DFT results

At the HSE06 level, an O(P) center in MgCdSi2P4 (I-4) shows a transition level above valence band (+1/0) of 1.38 eV, a transition level below conduction band (+1/0) of 0.73 eV, a transition level above valence band (0/-1) of 1.53 eV and a transition level below conduction band (0/-1) of 0.58 eV.

According to r2SCAN+U, Rb2CoNp3O12 (P1) has a field gradient Vzz (Co) of 4.95 ×10²¹ V/m², a field gradient's asymmetry (Co) of 0.26, a quadrupole coupling size (Co) of 50.3 MHz and a highest NQR line (Co) of 10.7 MHz.

At the r²SCAN level, Sr3MoN4 (C2/c) shows a mean electron mass of 1.20 m_e.

According to HSE06, MgZnMoO4 (Imma) has a sizes of the largest moments within atomic spheres (Mo) of 1.01 μB.